AFQMC gives CuAu-type AgInS2 a crystal binding energy relative to isolated atoms of 3.431 eV atom⁻¹.
In experiments on UOSe (P4/nmm), the density is 10.4 g/cm³ (tetragonal). DFT-r2SCAN gives UOSe (P4/nmm) a crystal binding energy relative to isolated atoms of 6.30 eV atom⁻¹, a calculated density of 10.22 g/cm³ and a spin-orbit-corrected formation energy per atom of -2.700 eV atom⁻¹.
r2SCAN+rVV10 predicts that Cs2FeTe2 (Ibam) has a crystal binding energy relative to isolated atoms of 3.16 eV atom⁻¹, a calculated density of 4.64 g/cm³ and a spin-orbit-corrected formation energy per atom of -0.859 eV atom⁻¹.
r2SCAN+rVV10 predicts that K2CeUTe4 (P2/m) has a crystal binding energy relative to isolated atoms of 4.23 eV atom⁻¹, a calculated density of 5.36 g/cm³ and a spin-orbit-corrected formation energy per atom of -1.415 eV atom⁻¹.
AFQMC gives SrMgSe4 (I222) a crystal binding energy relative to isolated atoms of 3.483 eV atom⁻¹.
AFQMC predicts that Li2BaSiO4 (I-42m) has a crystal binding energy relative to isolated atoms of 5.487 eV atom⁻¹.
DFT-r2SCAN predicts that BaSr3Mg2 (P4/mmm) has a crystal binding energy relative to isolated atoms of 1.83 eV atom⁻¹ and a calculated density of 2.76 g/cm³.
r2SCAN+rVV10 predicts that K2YNpS4 (P2/m) has a crystal binding energy relative to isolated atoms of 4.97 eV atom⁻¹ and a calculated density of 4.21 g/cm³.
r2SCAN+rVV10 gives Ba2BeNpSe5 (Cmc21) a crystal binding energy relative to isolated atoms of 4.78 eV atom⁻¹, a calculated density of 5.95 g/cm³ and a spin-orbit-corrected formation energy per atom of -1.803 eV atom⁻¹.
DFT-r2SCAN gives ordered Ba1.5Sr0.5Mg (P4/mmm) a crystal binding energy relative to isolated atoms of 1.92 eV atom⁻¹ and a calculated density of 3.11 g/cm³.
r2SCAN+rVV10 predicts that Sr2Cu (Pnma) has a crystal binding energy relative to isolated atoms of 2.69 eV atom⁻¹ and a calculated density of 3.49 g/cm³.